Computed values

According to LDA, Mg$_{2}$PtZn intermetallic (P6$_{3}$/mmc) has a unit cell volume of 135.9 Å³ and a number of formula units Z of 2.
At the LDA level, SnSeS$_{4}$ (P2/m) shows a unit cell volume (Z = 1) of 124.7 Å³.
According to r2SCAN+rVV10, rubidium calcium copper bromide (Rb$_{2}$CaCuBr$_{6}$) (P4/mmm) has a unit cell volume (Z = 1) of 315.0 Å³.
At the HSE06 level, CdSiSbAs (I2$_{1}$2$_{1}$2$_{1}$) shows a unit cell volume (Z = 4) of 431.5 Å³.
At the OFR2 level, PtIn$_{3}$ intermetallic (I4/mmm) shows a unit cell volume of 164.2 Å³, a number of atoms in the cell of 8 and a volume per atom of 20.53 Å³.
According to MACE-MPA-0+D3(BJ) (machine-learned potential), BiSbAlS$_{4}$Br (Cm) has a unit cell volume (16 atoms) of 373.4 Å³.
According to HSE06, magnesium cadmium zinc telluride (MgCdZn$_{2}$Te$_{4}$) (P3m1) has a unit cell volume of 254.0 Å³, a number of formula units Z of 1 and a volume per atom of 31.75 Å³.
According to PET-OMat-S (machine-learned potential), TiTaNb$_{2}$W$_{4}$ intermetallic (C2/m) has a unit cell volume (16 atoms) of 269.7 Å³.